tetragonal Ac2MgGeO6 (P4/mmm) was studied in r2SCAN, where its mean Bader basin volume (Mg) equals 4.3 Å³, its mean Bader basin volume (Ac) equals 19.8 Å³, its mean Bader basin volume (Ge) equals 5.9 Å³ and its mean Bader basin volume (O) equals 12.2 Å³. Within r2SCAN, tetragonal zinc aluminum sulfide (P-42m) is found to have a mean Bader basin volume (Zn) of 13.1 Å³, a mean Bader basin volume (Al) of 5.3 Å³ and a mean Bader basin volume (S) of 30.1 Å³. AsTe3 (R-3m) was studied in r2SCAN+rVV10, where its mean Bader basin volume (As) equals 22.8 Å³ and its mean Bader basin volume (Te) equals 30.3 Å³. Within r2SCAN, Ca2Rh5InAs2 (P4/mbm) is found to have a mean Bader basin volume (Ca) of 12.3 Å³, a mean Bader basin volume (Rh) of 19.7 Å³, a mean Bader basin volume (In) of 18.4 Å³ and a mean Bader basin volume (As) of 15.2 Å³. Within r2SCAN, Ag5PdF8 (I-4) is found to have a mean Bader basin volume (Ag) of 16.3 Å³, a mean Bader basin volume (Pd) of 14.9 Å³ and a mean Bader basin volume (F) of 11.3 Å³. Within r2SCAN, orthorhombic VPdPt (Imm2) is found to have a mean Bader basin volume (V) of 9.8 Å³, a mean Bader basin volume (Pd) of 15.5 Å³ and a mean Bader basin volume (Pt) of 18.0 Å³. LaIrAuGe2 (P4/nmm) was studied in r2SCAN, where its mean Bader basin volume (La) equals 21.2 Å³, its mean Bader basin volume (Ir) equals 23.1 Å³, its mean Bader basin volume (Au) equals 22.6 Å³ and its mean Bader basin volume (Ge) equals 16.3 Å³. AcCu2GeSi (I4mm) was studied in r2SCAN, where its mean Bader basin volume (Ac) equals 23.6 Å³, its mean Bader basin volume (Cu) equals 15.0 Å³, its mean Bader basin volume (Ge) equals 20.7 Å³ and its mean Bader basin volume (Si) equals 19.0 Å³. orthorhombic Mg8In3Bi2 (Cmmm) was studied in r2SCAN, where its mean Bader basin volume (Mg) equals 9.3 Å³, its mean Bader basin volume (In) equals 48.2 Å³ and its mean Bader basin volume (Bi) equals 61.8 Å³. Within r2SCAN+rVV10, monoclinic Cs3PmEr2S6 (C2/m) is found to have a mean Bader basin volume (Cs) of 34.9 Å³, a mean Bader basin volume (Pm) of 18.5 Å³, a mean Bader basin volume (Er) of 15.1 Å³ and a mean Bader basin volume (S) of 31.9 Å³. trigonal Sc3Cu8In (P3m1) was studied in r2SCAN, where its mean Bader basin volume (Sc) equals 11.3 Å³, its mean Bader basin volume (Cu) equals 15.2 Å³ and its mean Bader basin volume (In) equals 19.9 Å³. Within r2SCAN, monoclinic ordered Mg0.5Cd0.5S (Cm) is found to have a mean Bader basin volume (Mg) of 6.4 Å³, a mean Bader basin volume (Cd) of 20.6 Å³ and a mean Bader basin volume (S) of 34.5 Å³. monoclinic Ti3TaC (C2/m) was studied in r2SCAN, where its mean Bader basin volume (Ti) equals 11.6 Å³, its mean Bader basin volume (Ta) equals 27.1 Å³ and its mean Bader basin volume (C) equals 13.9 Å³. orthorhombic Ca2LaMn2O7 (Cmcm) was studied in r2SCAN+U, where its mean Bader basin volume (Ca) equals 11.9 Å³, its mean Bader basin volume (La) equals 16.9 Å³, its mean Bader basin volume (Mn) equals 6.8 Å³ and its mean Bader basin volume (O) equals 12.6 Å³. Within r2SCAN, hexagonal Y10RhAl3 (P63/mmc) is found to have a mean Bader basin volume (Y) of 23.0 Å³, a mean Bader basin volume (Rh) of 36.7 Å³ and a mean Bader basin volume (Al) of 36.9 Å³. cubic BaLaAl4 (F-43m) was studied in r2SCAN, where its mean Bader basin volume (Ba) equals 25.2 Å³, its mean Bader basin volume (La) equals 24.6 Å³ and its mean Bader basin volume (Al) equals 23.1 Å³.